Computed values

According to rev-vdW-DF2, the (001) surface of Ta10Nb (space group C2/m) (7.1 Å film) (remark: doubtful: it includes the strain energy of another functional's geometry) has a specific surface energy of 3.01 J m-2.

According to PBEsol, CsS<sub>2</sub>Tm(11-20) (space group #166) (thickness t = 4.0 Å) has a specific surface energy of 0.42 J m-2.

According to r2SCAN, the (103) surface of CaRh2Ge2 (space group I4/mmm) (ending in Rh over Ge) has a specific surface energy of 1.22 J m-2.

According to r2SCAN+rVV10, the (103) surface plane of Cd4SSeTe2 (space group #121) has a specific surface energy of 0.55 J m-2.

At the r2SCAN level, ordered Mg<sub>0.5</sub>Zn<sub>0.5</sub>Se(010) (space group #33) shows a specific surface energy of 0.43 J m-2.

According to HSEsol, the (100) surface of Y2NBi (space group P4/nmm) (4.5 Å film) (remark: doubtful: it includes the strain energy of another functional's geometry) has a specific surface energy of 1.03 J m-2.

According to PET-OMat-S (machine-learned potential), the (010) surface of GaAl2Sb3 (space group Cc) (13.0 Å film) has a specific surface energy of 0.49 J m-2.

According to r2SCAN+rVV10, InSb<sub>4</sub>Te<sub>7</sub>(0001) (space group #164) has a specific surface energy of 0.17 J m-2.

According to r2SCAN, the (100) surface of strontium aluminate (SrAl<sub>2</sub>O<sub>4</sub>) (space group #5) has a specific surface energy of 1.46 J m-2.

According to HSE03, Ca<sub>3</sub>CuIn<sub>3</sub>Si<sub>2</sub>(10-10) (space group #189) (thickness t = 12.5 Å) (remark: doubtful: it includes the strain energy of another functional's geometry) has a specific surface energy of 0.85 J m-2.

According to r2SCAN, the (101) surface of Ga2GeO5 (space group P-1) has a specific surface energy of 1.10 J m-2.

According to r2SCAN, the (111) surface of Pt4SeS3 (space group P2) (remark: may be polar) has a specific surface energy of 1.13 J m-2.

At the r2SCAN level, La<sub>2</sub>MgO<sub>4</sub>(311) (space group #57) shows a specific surface energy of 1.06 J m-2.

According to r2SCAN, the (102) surface of TiSnO4 (space group Pnc2) (remark: may be polar) has a specific surface energy of 1.46 J m-2.

At the r2SCAN level, BaO<sub>4</sub>SiSr(012) (space group #19) shows a specific surface energy of 0.93 J m-2.

According to r2SCAN, the (100) surface of Na6BaI8 (space group Fm-3m) has a specific surface energy of 0.13 J m-2.

According to r2SCAN, Al<sub>4</sub>Cr<sub>3</sub>(101) (space group #139) (terminated by half a plane of Cr, with Al and Cr beneath) has a specific surface energy of 1.86 J m-2.

At the r2SCAN level, AgAtMg<sub>26</sub>Se<sub>26</sub>(21-31) (space group #160) (remark: may be polar) shows a specific surface energy of 0.67 J m-2.

At the LDA level, the (100) surface of Y2Cu2Ga (space group Immm) (8.2 Å film) (remark: doubtful: it includes the strain energy of another functional's geometry) shows a specific surface energy of 1.65 J m-2.

At the r2SCAN level, the (100) surface of ErP (space group Fm-3m) (ending in ErP over ErP) shows a specific surface energy of 0.86 J m-2.

According to r2SCAN, Au<sub>2</sub>LiTl(102) (space group #51) (remark: perhaps lowered by a distortion) has a specific surface energy of 0.41 J m-2.

At the r2SCAN level, the (100) surface of strontium tungstate (SrWO<sub>4</sub>) (space group #14) shows a specific surface energy of 0.41 J m-2.

According to r2SCAN, AsCNb<sub>2</sub> MAX phase(0001) (space group #194) has a specific surface energy of 1.79 J m-2.

According to r2SCAN+rVV10, NNi<sub>6</sub>Zn<sub>2</sub>(111) (space group #225) (thickness t = 8.3 Å) (remark: doubtful: it includes the strain energy of another functional's geometry) has a specific surface energy of 2.21 J m-2.

According to r2SCAN, the (105) surface of MgNi2Si2 (space group I4/mmm) (no spin) has a specific surface energy of 1.37 J m-2.

At the r2SCAN level, Al<sub>4</sub>BaNi(110) (space group #63) (spin polarisation off) (remark: perhaps lowered by a distortion) shows a specific surface energy of 0.65 J m-2.

According to r2SCAN, B<sub>8</sub>Hf<sub>3</sub>O<sub>24</sub>SiSr<sub>4</sub>(01-12) (space group #148) has a specific surface energy of 0.82 J m-2.

At the r2SCAN+SOC level, C<sub>4</sub>NbTa<sub>2</sub>V(11-20) (space group #166) (thickness t = 6.2 Å) (remark: doubtful: it includes the strain energy of another functional's geometry) shows a specific surface energy of 3.33 J m-2.

According to r2SCAN, BaF<sub>7</sub>P(001) (space group #2) (terminated by half a plane of F, with F and F beneath) has a specific surface energy of 0.25 J m-2.

At the r2SCAN level, BiO<sub>2</sub>Sc<sub>2</sub>(001) (space group #139) shows a specific surface energy of 0.81 J m-2.

At the r2SCAN level, Ba<sub>8</sub>La<sub>15</sub>O<sub>32</sub>Sb(02-21) (space group #166) shows a specific surface energy of 0.91 J m-2.

According to r2SCAN, AsFrRb<sub>2</sub>(100) (space group #225) (remark: perhaps lowered by a distortion) has a specific surface energy of 0.17 J m-2.